DFT results

According to DFT-HSE06, Cr2UO9 (space group P-1) has a calculated Eg^dir of 3.48 eV. According to DFT-HSE06, trigonal KNaSbF7 (space group P3) has a calculated Eg^dir of 5.41 eV. According to DFT-HSE06, monoclinic CsKP2S6 (space group C2) has a calculated Eg^dir of 3.75 eV. At the HSEsol level, vacancy-ordered double perovskite cesium tin(IV) bromide shows a calculated Eg^dir of 2.52 eV, a calculated SOC-corrected band gap of 2.41 eV, a crystal density of 4.52 g cm⁻³ and a formation energy with respect to competing phases of -72 meV per atom.